Calculations on a BaSn₃O₄(101̄0) slab (space group No. 190) (top layer Sn, then 2 O, from the bulk band edges) with DFT-r2SCAN yield a conduction band minimum below the vacuum level of 3.0 eV.
Calculations on the (001) surface of Rb2WCl6 (space group C2/m) (ending in RbCl3 over W, from the bulk band edges) with DFT-HSE06 yield a conduction band minimum below the vacuum level of 4.3 eV.
Calculations on the (10-2) surface of Ca4Ta2O9 (space group P21/c) (ending in 2 O over O, from the bulk band edges) with DFT-HSE06 yield a conduction band minimum below the vacuum level of 1.7 eV.
Calculations on an isolated sheet of ordered BiSbSe₁.₅Te₁.₅ with DFT-HSE06 yield a conduction band minimum below the vacuum level of 4.9 eV.
With r2SCAN+rVV10, we obtain for the (010) surface of CuSiF6·4H2O (space group P21/c) (ending in H over H and O, from the bulk band edges) a conduction band minimum below the vacuum level of 4.2 eV.
Calculations on the (111) surface of half-Heusler ScNiSb (space group F-43m) (ending in Sc over Ni, from the bulk band edges) with DFT-HSE06 yield a conduction band minimum below the vacuum level of 3.1 eV.
Calculations on a PbMn₂Cl₆(112̄0) slab (space group No. 162) (film thickness 9.7 Å) with DFT-r2SCAN yield a conduction band minimum below the vacuum level of 3.7 eV.
With HSE03, we obtain for a (100) slab of Y₂Ge₃N₄O₃ (slab thickness of about 8 Å, indexed in the ordered cell, N atoms nearest the surface replaced with P) a conduction band minimum below the vacuum level of 5.1 eV.
Calculations on the (001) surface of BaSnF4 (space group P4/nmm) (ending in Sn over 2 F, from the bulk band edges) with r2SCAN+rVV10 yield a conduction band minimum below the vacuum level of 2.2 eV.
With DFT-HSE06, we obtain for a Ba₃W₂O₉(101̄1) slab (space group No. 167) (top layer O (out of BaO₂), then BaO (out of BaO₂) and O, from the bulk band edges) a conduction band minimum below the vacuum level of 2.2 eV.
With DFT-HSE06, we obtain for a Cu₅Sc₅O₁₃(211) slab (space group No. 1) (top layer O, then 2 O, from the bulk band edges) a conduction band minimum below the vacuum level of 5.0 eV.
With DFT-r2SCAN, we obtain for a Cu₂CdGeSe₂S₂(100) slab (space group No. 5) (top layer a half-occupied layer of Cu, then SeS, from the bulk band edges) a conduction band minimum below the vacuum level of 4.4 eV.
With DFT-r2SCAN, we obtain for the (001) surface of GdBi2O4I (space group P4/mmm) (ending in half a plane of I over Bi, from the bulk band edges) a conduction band minimum below the vacuum level of 5.1 eV.
With optB86b-vdW, we obtain for the (100) surface of CaBiO2I (space group I4mm) (8.0 Å film) a conduction band minimum below the vacuum level of 3.2 eV.
Calculations on the (100) surface of TiGeTe6 (space group C2/m) (ending in 2 Te over 2 Te and Te, from the bulk band edges) with r2SCAN+rVV10 yield a conduction band minimum below the vacuum level of 4.5 eV.
Calculations on an isolated sheet of YFBr₂ (space group No. 71) (number of layers: 2) with rVV10 yield a conduction band minimum below the vacuum level of 4.0 eV.
With DFT-r2SCAN, we obtain for a beta-niobium oxynitride(001) slab (top layer N, then O, from the bulk band edges) a conduction band minimum below the vacuum level of 5.1 eV.
Calculations on a gamma-germanium(IV) nitride(110) slab (space group No. 227) (top layer a half-occupied layer of N, then a half-occupied layer of Ge, a half-occupied layer of N and Ge₂N₂, from the bulk band edges) with DFT-r2SCAN yield a conduction band minimum below the vacuum level of 4.7 eV.
Calculations on the (100) surface of Ba₂ZnWO₆ (barium zinc tungstate) (space group No. 225) (top layer a half-occupied layer of Ba, then O, from the bulk band edges) with DFT-HSE06 yield a conduction band minimum below the vacuum level of 0.2 eV.
With DFT-HSE06, we obtain for a cesium hexaiodostannate double perovskite(110) slab (top layer a half-occupied layer of I, then Cs₂SnI₂, from the bulk band edges) a conduction band minimum below the vacuum level of 5.8 eV.
With r2SCAN+rVV10, we obtain for the (011̄2) surface of K₄CdCl₆ (potassium hexachlorocadmate) (space group No. 167) (top layer a half-occupied layer of K, then Cl, from the bulk band edges) a conduction band minimum below the vacuum level of 0.6 eV.
Calculations on the (101̄1) surface of Sr₃(AsO₄)₂ (strontium orthoarsenate) (space group No. 166) (top layer a half-occupied layer of Sr, then Sr and O, from the bulk band edges) with DFT-r2SCAN yield a conduction band minimum below the vacuum level of 0.2 eV.
Calculations on a (100) slab of BaZrN₂ (thickness ~10 Å, Sr replacing the outermost Ba atoms) with DFT-PBEsol yield a conduction band minimum below the vacuum level of 1.7 eV.
Calculations on an ordered Mg₀.₄Zn₀.₆Se₀.₄Te₀.₆(112̄0) slab (space group No. 160) (film thickness 4.3 Å) with DFT (LDA) yield a conduction band minimum below the vacuum level of 3.3 eV.
With DFT-PBEsol, we obtain for a (110) slab of BeSnSb₂ (slab thickness of about 11 Å, indexed in the ordered cell, Sb atoms nearest the surface replaced with As) a conduction band minimum below the vacuum level of 4.7 eV.
Calculations on a Ca₃C₃Cl₂(130) slab (space group No. 63) (top layer Cl, then Ca, from the bulk band edges) with DFT-HSE06 yield a conduction band minimum below the vacuum level of 1.8 eV.
Calculations on a Ca₉Sn₃O₂(101̄0) slab (space group No. 164) (top layer 2 Ca, then CaSnO, 2 Ca and CaSnO, from the bulk band edges) with DFT-r2SCAN yield a conduction band minimum below the vacuum level of 3.0 eV.
Calculations on an isolated sheet of BiIn₃Sb₂Te₉ (space group No. 8) (number of layers: 2) with rev-vdW-DF2 (remark: doubtful) yield a conduction band minimum below the vacuum level of 5.0 eV.
With DFT-HSE06, we obtain for an isolated sheet of SnZrO₃ (space group No. 148) (1-layer) a conduction band minimum below the vacuum level of 2.0 eV.
Calculations on a ZnInPS(112̄0) slab (space group No. 160) (film thickness 4.0 Å) with HISS yield a conduction band minimum below the vacuum level of 3.1 eV.
With DFT-HSE06, we obtain for the (100) surface of LaPS (space group Pnma) (ending in P over LaS, from the bulk band edges) a conduction band minimum below the vacuum level of 3.5 eV.
Calculations on the (11-20) surface of KBiTe2 (space group R-3m) (6.8 Å film) with DFT-HSE06 yield a conduction band minimum below the vacuum level of 3.5 eV.